DFT results

crystal, symmetry, method, result
AuNi4Zn3, Pmma, DFT (r2SCAN), Ni 3d projected DOS at the Fermi level (states/eV per Ni atom) 0.59; Au 5d projected DOS at the Fermi level (states/eV per Au atom) 0.15; Zn 3d projected DOS at the Fermi level (states/eV per Zn atom) 0.010
Ca2Ga12Ir, P4/mmm, DFT (r2SCAN), Ca 3d projected DOS at the Fermi level (states/eV per Ca atom) 0.29; Ir 5d projected DOS at the Fermi level (states/eV per Ir atom) 0.27; Ga 4s projected DOS at the Fermi level (states/eV per Ga atom) 0.039; Ga 4p projected DOS at the Fermi level (states/eV per Ga atom) 0.24
Mn6NdSn6, Immm, DFT (r2SCAN), Nd 5d projected DOS at the Fermi level (states/eV per Nd atom) 0.69; Mn 3d projected DOS at the Fermi level (states/eV per Mn atom) 0.76; Sn 5s projected DOS at the Fermi level (states/eV per Sn atom) 0.043; Sn 5p projected DOS at the Fermi level (states/eV per Sn atom) 0.26
FeSc2Y, P21/m, DFT (r2SCAN), Y 4d projected DOS at the Fermi level (states/eV per Y atom) 0.70; Sc 3d projected DOS at the Fermi level (states/eV per Sc atom) 0.68; Fe 3d projected DOS at the Fermi level (states/eV per Fe atom) 0.42